DFT results

tetragonal GaTlK2O4 (space group #82) by r²SCAN -> VB1–VB2 splitting 0.35 eV